First-principles data

LaBiO2S [P3m1] | r²SCAN shifted to the HSE06 gap with spin–orbit coupling | energy at which direct absorption first reaches 1 per micrometre 3.18 eV | calculated absorption edge offset above E_g 0.42 eV | energy at which direct absorption first reaches 10 per micrometre 3.28 eV | absorption coefficient at 589 nm from direct transitions 0.00 per μm | η_max of an ideal 0.5 μm thick solar cell (direct transitions only) 2.5 %
Cu2B2Se3S [C2] | r2SCAN (remark: without LO-TO splitting) | top zone-centre optical mode 614 cm⁻¹
C26H24CoN2O12 [P-1] | r²SCAN+rVV10 | ΔH_f -0.4 eV atom⁻¹
MnFeVO5 [Cmc21] | r²SCAN+U | net spin moment 0.0 μB/atom
BAsH5Br [Cmc21] | HSE06+D3 (remark: doubtful: two programs disagree under rev-vdW-DF2) | conduction-band effective mass 0.96 m₀
Ta2Sn [I4/mmm], point defect Ti_Ta, 1 out of 18 | r²SCAN+SOC (remark: doubtful: it includes the strain energy of another functional's geometry) | energy of substitution -0.5 eV
Tl4InF5 [I4] | r2SCAN | distance between the nearest indium and fluorine atoms 2.16 Å | distance between the nearest thallium and fluorine atoms 2.55 Å
Zr3RuRh2 [P4/mmm] | r2SCAN | compression modulus 181 GPa
BaPt2Sn [Pmmn] | r2SCAN | Ba 5p orbital occupancy per atom 6.0 | occupied Ba 5p band center relative to the Fermi level -13.87 eV | Pt 5d orbital occupancy per atom 9.2 | occupied Pt 5d band center relative to the Fermi level -3.21 eV | Sn 5s orbital occupancy per atom 1.5 | occupied Sn 5s band center relative to the Fermi level -8.20 eV
La4N2S3 [Pnnm] | r2SCAN | average QTAIM charge of La 1.87 e | average QTAIM charge of N -1.70 e | average QTAIM charge of S -1.37 e
Mg2Rh3Sn2 [R-3m] | r2SCAN | absorption cross section per unit volume of a small sphere in water from 400 to 700 nm 24 μm²/μm³ | absorption cross section per unit volume of a small sphere in water from 700 to 1350 nm 6.0 μm²/μm³
Ba3Ag2Zn2P4 [P-3m1] | r²SCAN+rVV10 | shear modulus G 37.2 GPa | Young's modulus 92.8 GPa | ν 0.25 | density 5.50 g/cm^3 | bulk modulus (K) 61.3 GPa | universal elastic anisotropy index 0.05